First-principles data

r2SCAN+rVV10 run on Sc6SbS5 (C2/m, monoclinic) finished: K0 = 99 GPa
HSE run on Ag2TlCsBr4 (I222, orthorhombic) (remark: doubtful: this method may have relaxed the cell to another structure than the given one) finished: K0 = 7 GPa
r2SCAN+rVV10 run on Bi3AuBa2 (Pmm2, orthorhombic) finished: K0 = 37 GPa
r2SCAN+U run on ZnMnTi2O6 (R-3) finished: K0 = 184 GPa
r2SCAN+rVV10 run on Sr2BaAs (R3m, rhombohedral) finished: K0 = 15 GPa
r²SCAN run on CuLaTe2 (P2_1/c, monoclinic) finished: K0 = 50 GPa
SevenNet-0 (machine-learned potential) run on ordered CrTe1.25Se0.75 (R3, rhombohedral) finished: K0 = 46 GPa
r²SCAN run on Ba4YCu3O9 (Pm-3n) finished: K0 = 117 GPa
r²SCAN run on BaCa2Zn2Ga2 (R-3m) finished: K0 = 34 GPa
r²SCAN run on FeNi3 (Pmmm, orthorhombic) finished: K0 = 208 GPa
r²SCAN run on Zr2PdAl6 (P-3m1) finished: K0 = 118 GPa
r2SCAN+rVV10 run on Gd2Cs2Sb2Se9 (C2/m, monoclinic) finished: K0 = 28 GPa
GGA-PBEsol run on CdY (R-3m, rhombohedral) finished: K0 = 65 GPa
r²SCAN run on Al2CuRh4Mn (P4/mmm, tetragonal) finished: K0 = 205 GPa
r²SCAN run on Al5PtNiBa (Imm2, orthorhombic) finished: K0 = 75 GPa
GGA-PBEsol run on MnCuNaTeSe (P3m1, trigonal), periodic 1/1 multilayer finished: K0 = 38 GPa
PET-OMAD-S (machine-learned potential) run on Bi2TiHf3P2 (P3m1, trigonal) finished: K0 = 115 GPa
r²SCAN run on B-type Dy2Si2O7 finished: K0 = 141 GPa
r²SCAN run on Ga3Zn7 (C2/m, monoclinic) finished: K0 = 72 GPa
r²SCAN run on ZnNbZr6 (Fmmm, orthorhombic) finished: K0 = 100 GPa
GGA-PBEsol run on Zr4C3P (Pm-3m, cubic) finished: K0 = 204 GPa
r2SCAN+rVV10 run on IrYGe (Pnma, orthorhombic) finished: K0 = 149 GPa
r2SCAN0 run on RbCaF3 (Pm-3m) finished: K0 = 57 GPa; vs lab value: bulk modulus = 50.33 GPa (perovskite, 298 K, adiabatic, ultrasonic pulse)
r2SCAN+rVV10 run on Au2CuGeTe4 (I-4, tetragonal) finished: K0 = 62 GPa
r²SCAN run on Al2CuRh4Cr (P4/mmm, tetragonal) finished: K0 = 212 GPa
HSE06+D3 run on 1T-TiSe2 (P-3m1, trigonal) finished: K0 = 46 GPa
r²SCAN run on Pt2NiCo (P4/mmm, tetragonal) finished: K0 = 226 GPa
r²SCAN run on ZnIr3U2 (P6_3/mmc, hexagonal) finished: K0 = 196 GPa
r²SCAN run on Na3H5Se4O16 (P-1, triclinic) finished: K0 = 25 GPa
r²SCAN run on Rh3Cu2Sb (P-3m1) finished: K0 = 201 GPa
r²SCAN run on SnInCuS4 thiospinel (Imma, orthorhombic) finished: K0 = 78 GPa
r2SCAN+rVV10 run on Y2GeSb (Cmcm) finished: K0 = 71 GPa